Simulation summary

Compound & Space group & Case & Method & Remark & Result \\
\hline
GaB$_{2}$NP$_{2}$ & P3m1 & - & SOGGA & - & elastic stiffness constant C$_{13}$ 58.44 GPa; elastic stiffness constant C$_{33}$ 409.7 GPa; elastic stiffness constant C$_{44}$ 106.4 GPa; VRH Poisson's ratio 0.193; calculated Vickers hardness (empirical relation) 19.86 GPa; longitudinal sound velocity v$_{l}$ (polycrystalline) 9.306 km s⁻¹ \\
Sr$_{2}$MnAlO$_{6}$ & Fm-3m & - & r2SCAN+U & - & spontaneous magnetization 0.42 T; P(E$_{F}$) -95 % \\
InAuO2 & P63/mmc & - & HSE06 & - & calculated density 9.679 g cm⁻³; unit cell dimension a 3.327 Å; average of the 6 shortest interatomic distances from the In site 2.181 Å \\
CuHg2AlS4 & I-4 & Si on Al's site, in the growth that favours it most & r2SCAN with HSE06 band edges & - & formation energy ΔE$_{f}$ with the Fermi level at the center of the bandgap -0.05 eV \\
SrAu$_{2}$P$_{4}$ & Fddd & mobile holes (h⁺) & r2SCAN + spin-orbit coupling & The undoped crystal's own electrons and holes change the coefficient by 10 μV/K or more up to 10¹⁸ per cm³ at 300 K, up to 10¹⁹ at 600 K and up to 10²⁰ at 900 K, and the second set's often at heavier doping and lower temperature too. Those values hang on the gap, and on giving electrons and holes the same relaxation time. r2SCAN usually makes a gap too narrow. HSE06 gives these bands a gap of 0.45 eV & thermopower S with 1e+18 carriers/cm³ at room temperature 396 μV K⁻¹; thermopower S with 1e+19 carriers/cm³ at room temperature 318 μV K⁻¹; thermopower S with 1e+20 carriers/cm³ at room temperature 126 μV K⁻¹; thermopower S with 1e+21 carriers/cm³ at room temperature 17 μV K⁻¹ \\
BaFeTeO$_{6}$ & P312 & - & HSE06 & - & net magnetic moment μ 0.2 μB per atom \\
As$_{5}$Te$_{7}$I & Cm & - & r2SCAN + spin-orbit coupling & The undoped crystal's own electrons and holes change the coefficient by 10 μV/K or more up to 10¹⁹ per cm³ at 600 K and up to 10²⁰ at 900 K, and the second set's often at heavier doping and lower temperature too. Those values, of which some even have their sign reversed, hang on the gap, and on giving electrons and holes the same relaxation time. r2SCAN usually makes a gap too narrow. HSE06 gives these bands a gap of 0.57 eV & intrinsic conductivity normalised by the relaxation time τ at room temperature 0.0035 ×10¹⁸ per Ω m s; intrinsic conductivity normalised by the relaxation time τ at 600 K 0.33 ×10¹⁸ per Ω m s; intrinsic conductivity normalised by the relaxation time τ at 900 K 1.7 ×10¹⁸ per Ω m s \\
Sc3Ru3GaGe2 & P-62m & - & r2SCAN & - & Ga 4p electron count per atom (filled states) 2.3; occupied Ga 4p band center relative to the Fermi level -2.89 eV; Ge 4s electron count per atom (filled states) 1.4; occupied Ge 4s band center relative to the Fermi level -8.94 eV; Ge 4p electron count per atom (filled states) 3.1; occupied Ge 4p band center relative to the Fermi level -2.83 eV \\